Computed values

Crystal & Space group & System & Theory & Remark & Result \\
\hline
As4 Cu3 Pd1 Sr2 & P-4m2 & - & r²SCAN & - & λ_dip (reflectance) 550 nm; reflectance at the dip 28 % \\
C2 Cs2 Eu1 O6 & R-3m & - & r²SCAN & - & density of states effective mass for electrons 0.70 mₑ; effective conduction band density of states (300 K) 1.5e+19 cm^-3; splitting between the lowest CB and the next like-spin CB 0.67 eV; absolute energy difference between the majority- and minority-spin conduction band edges 0.36 eV; valence-band hole effective mass 41 mₑ; valence band DOS mass 23 mₑ \\
Ta2Te4O13 & P-1 & - & r²SCAN & - & average Bader charge of Ta 3.09 e; average Bader charge of Te 2.47 e; average Bader charge of O -1.23 e \\
wolframite-type ScTaO₄ & - & - & r²SCAN & - & arithmetic mean of the Voigt and Reuss shear moduli 79.80 GPa; modulus of elasticity (Hill average) 210.1 GPa; Poisson's ratio νH in the Hill approximation 0.316; polycrystalline P-wave velocity 6.588 km s⁻¹; aggregate shear-wave velocity VS 3.415 km s⁻¹; Debye temperature derived from elastic moduli 500.9 K \\
Cu1 Mg14 Mn1 & P-6m2 & - & r²SCAN & - & atomic volume 20.9 Å³ per atom \\
Cu5Zn4Ga & P4/mmm & - & PET-OMAD-S (machine-learned potential) & - & lowest optical-branch frequency at the BZ center (negative for an imaginary mode) 63.04 cm^-1 \\
InAsSe & Pnma & - & HSE06+SOC & - & intrinsic Seebeck coefficient at 600 K with DOS scattering -989 μV/K; intrinsic Seebeck coefficient at 900 K with DOS scattering -682 μV/K \\
hexagonal MnScO₃ & - & for T = 300 K & r2SCAN+U & - & single-grain lattice thermal conductivity κl (a axis, 100 nm grain) 5.0 W m-1 K-1; b-axis κph within one 100 nm crystallite 5.0 W m-1 K-1; intragrain lattice thermal conductivity along c for a grain size of 100 nm 7.8 W m-1 K-1 \\
HgZn5S4Te2 & R3 & - & PET-OMat-S (machine-learned potential) & - & atomic volume 24.2 Å³ per atom \\
NbV3Mo2 & P4/mmm & - & r²SCAN & - & DOS at the Fermi level 1.10 per eV per atom \\
O6 Sn1 Sr1 Te1 & P312 & for T = 300 K & r²SCAN & - & single-grain lattice thermal conductivity κl (a axis, 100 nm grain) 6.5 W m-1 K-1; b-axis κph within one 100 nm crystallite 6.5 W m-1 K-1; intragrain lattice thermal conductivity along c for a grain size of 100 nm 3.0 W m-1 K-1 \\
Fe1 Hf2 Rh1 & Fm-3m & - & r2SCAN+SOC & - & Fe orbital moment for magnetization along the c axis 0.018 Bohr magnetons; Rh orbital moment for magnetization along the c axis 0.020 Bohr magnetons; orbital moment per Fe atom (M ∥ a) 0.020 Bohr magnetons \\
Ba1 O4 Ru1 Sr1 & I4mm & - & HSE & - & theoretical single-spin-channel band gap 1.28 eV \\
Au9 Ca2 Zn3 & C222 & - & r²SCAN & - & lightness (L*) 87; CIELAB a* -1; b* value 5; chroma C* 5 \\
Au1 Sn1 Y1 & P6₃mc & - & r2SCAN+SOC & The undoped crystal's own electrons and holes change the coefficient by 10 μV/K or more up to 10²⁰ per cm³ at 300 K, up to 10²⁰ at 600 K and up to 10²⁰ at 900 K, and the second set's often at heavier doping and lower temperature too. Those values, of which some even have their sign reversed, hang on the overlap, and on giving electrons and holes the same relaxation time. r2SCAN can close a real gap. HSE06 gives these bands no gap & S (undoped, 300 K) -17 μV/K; S (undoped, 600 K) -20 μV/K; S (undoped, 900 K) -18 μV/K \\
Hf2 Ni1 S4 & Cm & - & r²SCAN & - & ratio of bulk to shear moduli (K/G) 1.72; longitudinal speed of sound 4.56 km s⁻¹; transverse acoustic velocity 2.61 km s⁻¹; mean sound speed 2.90 km s⁻¹; θ_Debye 324 K; κ_min 0.77 W m-1 K-1 \\
Co9 Mg2 Sc1 & R-3m & - & r²SCAN & - & DOS at the Fermi level 0.72 per eV per atom \\
Ca2 Pd4 Sb3 Sn1 & P-4m2 & - & r²SCAN & - & electric field gradient Vzz at Ca 0.69 ×10²¹ V/m²; ηQ(Ca) 0.53; magnitude of the Ca quadrupole coupling constant 0.685 MHz; highest Ca NQR frequency 0.143 MHz; electric field gradient Vzz at Sn -14.8 ×10²¹ V/m²; ηQ(Sn) 0.00 \\
dhcp Pd & - & uniaxial strain ∥ [11-20]: -0.8% & GFN1-xTB (tight binding) & - & lowest optical-branch frequency at the BZ center (negative for an imaginary mode) 38.24 cm^-1 \\
Au5 Ga2 La1 Sn1 & P4/mmm & - & r²SCAN & - & bare plasma frequency ωpl 5.28 eV; RMS Fermi velocity 7.49 ×10⁵ m/s; ρ·λ 14.1 ×10⁻¹⁶ Ω m²; minimum plasma frequency 4.73 eV; maximum plasma energy ħω_p 5.54 eV; resistivity–mean free path product along the best axis 13.3 ×10⁻¹⁶ Ω m² \\
Y1.5La1.5Ru & Pnma & random alloy & r²SCAN & The cell didn't keep the structure that is given, since the atoms of one kind of site moved 0.26 Å together, so its values are those of a distorted form & average length of the yttrium–ruthenium bonds in this structure 2.91 Å; average length of the lanthanum–ruthenium bonds in this structure 2.88 Å \\
BaSn2S5 & Pccn & - & r2SCAN+D4 & - & formation enthalpy -1.04 eV per atom \\
Cu2 P2 Th1 & P-3m1 & for T = 600 K & r²SCAN & - & phononic part of the thermal conductivity 3.3 W m-1 K-1; lattice contribution to thermal conductivity in the isotopically pure limit 3.4 W m-1 K-1; κ_lat (grain size 100 nm) 2.7 W m-1 K-1; phonon thermal diffusivity Dph 1.5 mm²/s; ρc_v 2.25 MJ/(m³ K); heat-capacity-weighted phonon–phonon linewidth in per cent of frequency 2.7 \\
CuZn2(PO4)2 & P-1 & - & r²SCAN & - & theoretical lowest direct bandgap 1.81 eV \\
GaN–B₀.₇Y₀.₃O₁.₅ interface & - & - & r2SCAN with hybrid band edges & a learned potential made the glass; this method failed a lab check: barrier for electrons & electron tunneling barrier 3.40 eV \\
Ca8Au2Bi & C2/m & - & r²SCAN & - & ħω_p (intraband, unscreened) 2.29 eV; minimum unscreened ħω_p over polarizations 2.04 eV; position of the lowest plasmon resonance 10.32 eV; −ε′/ε″ (633 nm) 0.59; solar absorptance αs (opaque) 42 %; daylight transmittance of a 10 nm film 44 % \\
As1 Dy1 Pd1 & Pnma & - & r²SCAN & - & imaginary dielectric function ε2 (interband only) at 0.5 eV 7.5; imaginary dielectric function ε2 (interband only) at 0.75 eV 7.0; imaginary dielectric function ε2 (interband only) at 1 eV 13; imaginary dielectric function ε2 (interband only) at 1.25 eV 12; imaginary dielectric function ε2 (interband only) at 1.5 eV 13; imaginary dielectric function ε2 (interband only) at 2 eV 18 \\
F1 Na3 O9 Si3 Sn1 & C2/m & - & r²SCAN & - & mh at 9° to the (001) plane normal 5.5 mₑ; hole effective mass along [010] 6.1 mₑ; hole effective mass mh* at 9° from [100] 12 mₑ \\
Ca2N2F & C2/c & - & HSE06+SOC & - & electrical conductivity per relaxation time σ/τ of the undoped material at 300 K 180 ×10¹⁸ per Ω m s; electrical conductivity per relaxation time σ/τ of the undoped material at 600 K 180 ×10¹⁸ per Ω m s; electrical conductivity per relaxation time σ/τ of the undoped material at 900 K 180 ×10¹⁸ per Ω m s \\
Se1 Si1 Zr1 & P4/nmm & - & r²SCAN & - & electrical resistivity at 300 K 21.0 uOhm cm \\
LaAuInGa2 & Imm2 & - & r²SCAN & - & ħω_p (intraband, unscreened) 4.01 eV; minimum unscreened ħω_p over polarizations 3.37 eV; position of the lowest plasmon resonance 12.42 eV; −ε′/ε″ (633 nm) 0.08; solar absorptance αs (opaque) 39 %; daylight transmittance of a 10 nm film 19 % \\
O2 S1 Se1 Sr2 Zn2 & P3m1 & holes & r2SCAN+SOC & - & maximum S²σ/τ at 300 K for abs(S) ≥ 100 μV/K 3.6 ×10¹⁰ W/(m K² s); maximum S²σ/τ at 600 K for abs(S) ≥ 100 μV/K 9.7 ×10¹⁰ W/(m K² s) \\